We ran r2SCAN+rVV10 on PbSnSeTe (P4/nmm, #129) and found that its unit cell volume is 242.6 Å³, its number of formula units Z is 2 and its volume per atom is 30.33 Å³. When Co2CdGe2 (cobalt cadmium germanide) (C2/m, #12) is calculated with LDA, the unit cell volume (Z = 2) is 143.8 Å³. When ordered Cd0.5Zn0.5Te (P3m1, #156) is calculated with PBE+D3, the unit cell volume (4 atoms) is 127.5 Å³. When Cr2SbO5 (I41/amd) is calculated with PBE+U, the unit cell volume is 442.9 Å³ and the number of atoms in the cell is 32. We ran r2SCAN on SrAs2S4 (P1, #1) and found that its unit cell volume (7 atoms) is 184.5 Å³. We ran r2SCAN on Zr2BiAs (zirconium bismuth arsenide) (R3m, #160) and found that its unit cell volume (hexagonal axes) is 277.7 Å³ and its number of atoms in the cell is 12. We ran r2SCAN on AgAcPb2Se4 (silver actinium lead selenide) (I4/mmm, #139) and found that its unit cell volume (16 atoms) is 465.0 Å³ and its volume per atom is 29.06 Å³. We ran HSE06 on GeSi2C2Sn (I-4m2, #119) and found that its unit cell volume is 184.2 Å³ and its number of formula units Z is 2. When SrTi2HfO6 (R32) is calculated with PBEsol, the unit cell volume (hexagonal axes, Z = 3) is 343.1 Å³. When KNaCu2Te2 (potassium sodium copper telluride) (P-3m1, #164) is calculated with r2SCAN+rVV10, the unit cell volume is 152.8 Å³, the number of atoms in the cell is 6 and the volume per atom is 25.47 Å³. When Sn3SbAs (P-3m1, #164) is calculated with r2SCAN+rVV10, the unit cell volume is 2217 Å³ and the number of formula units Z is 16. When Y3TiNi8 intermetallic (R3m, #160) is calculated with r2SCAN, the unit cell volume (hexagonal axes) is 517.0 Å³ and the number of formula units Z is 3. When FeInHf2O6 (iron indium hafnium oxide) (P-1, #2) is calculated with r2SCAN+U, the unit cell volume is 293.4 Å³ and the number of formula units Z is 2. We ran r2SCAN on KCuCl2 (potassium copper chloride) (I-42m, #121) and found that its unit cell volume is 419.0 Å³, its number of atoms in the cell is 16 and its volume per atom is 26.19 Å³. We ran MEAM (force field) on MnFeCo intermetallic (I4mm, #107) and found that its unit cell volume (Z = 2) is 69.66 Å³. When TaNbS (P4/nmm) is calculated with r2SCAN, the unit cell volume is 103.8 Å³ and the number of formula units Z is 2. When MgCaTe2 (magnesium calcium telluride) (P4/mmm, #123) is calculated with BLYP, the unit cell volume is 126.2 Å³ and the number of atoms in the cell is 4. When AlGa3As3Sb (Amm2, #38) is calculated with PET-OMAD-S+D3(BJ) (machine-learned potential), the unit cell volume is 374.1 Å³, the number of atoms in the cell is 16 and the volume per atom is 23.38 Å³. When SiO2 (Pna21, #33) is calculated with non-SCC DFTB (tight binding), the unit cell volume is 167.2 Å³, the number of atoms in the cell is 12 and the volume per atom is 13.93 Å³. When NaCa2Br5 (Cmcm) is calculated with r2SCAN+rVV10, the unit cell volume (32 atoms) is 1104 Å³. When Cr3Mn3B8 (Pmm2) is calculated with r2SCAN, the unit cell volume is 112.8 Å³, the number of formula units Z is 1 and the volume per atom is 8.060 Å³. We ran r2SCAN on Hf4NbSn3 intermetallic (I4/mcm, #140) and found that its unit cell volume (Z = 4) is 677.8 Å³. When antifluorite Na2S (Fm-3m) is calculated with PW91, the unit cell volume (12 atoms) is 282.2 Å³. When cubic TiSrO3 is calculated with PBE, the unit cell volume is 61.55 Å³ and the number of formula units Z is 1. We ran PBE+D3(BJ) on BiSb3SeTe5 (Cm) and found that its unit cell volume is 611.6 Å³, its number of formula units Z is 2 and its volume per atom is 30.58 Å³. We ran vdW-DF2 on In4GaAs5 (indium gallium arsenide) (Imm2, #44) and found that its unit cell volume is 621.9 Å³ and its number of formula units Z is 2. We ran r2SCAN on IrBiSe (P213) and found that its unit cell volume (Z = 4) is 255.4 Å³ and its volume per atom is 21.28 Å³. We ran vdW-DF-cx on TiN (titanium nitride) and found that its unit cell volume is 75.34 Å³ and its number of formula units Z is 4. We ran r2SCAN on PtRh4 intermetallic (I4/m, #87) and found that its unit cell volume is 140.3 Å³ and its number of formula units Z is 2. When AgNCO (P21/m, #11) is calculated with LDA, the unit cell volume (Z = 2) is 106.3 Å³. When In3AgSb2Te2 (P-4m2, #115) is calculated with r2SCAN+rVV10, the unit cell volume is 272.6 Å³, the number of atoms in the cell is 8 and the volume per atom is 34.08 Å³. We ran PET-OMat-S (machine-learned potential) on Sr3Cd2SnGe (Imm2) and found that its unit cell volume is 454.3 Å³, its number of atoms in the cell is 14 and its volume per atom is 32.45 Å³.